Simulation summary

Q: What does r2SCAN and r2SCAN+rVV10 give for AgC2N2H4S in P-1, No. 2?
A: The highest polar LO phonon frequency is 3481 1/cm.

Q: What does r2SCAN meta-GGA give for Rh2O3(III)-type In2O3?
A: The highest polar LO phonon frequency is 614 1/cm.

Task: estimate the r2SCAN meta-GGA result for α-F4Hf.
Answer: highest polar LO phonon frequency 648 1/cm

Task: estimate the r2SCAN meta-GGA result for CsO6Se2Y in Pa-3, No. 205.
Answer: highest polar LO phonon frequency 854 1/cm

Task: estimate the r2SCAN+U and HSE06 result for CrDyO6Te in P-31c, No. 163.
Answer: highest polar LO phonon frequency 748 1/cm

Q: What does r2SCAN+U and HSE06 give for MgO12W4 in P1, No. 1?
A: The highest polar LO phonon frequency is 969 1/cm.

Task: estimate the r2SCAN meta-GGA result for BrKO3 in R3m, No. 160.
Answer: highest polar LO phonon frequency 840 1/cm

Q: What does r2SCAN meta-GGA give for defect chalcopyrite CdAl2S4 in I-4?
A: The highest polar LO phonon frequency is 501 1/cm.

Task: estimate the PBEsol+U result for Ag2BaF6 in P-31m, No. 162.
Answer: highest polar LO phonon frequency 464 1/cm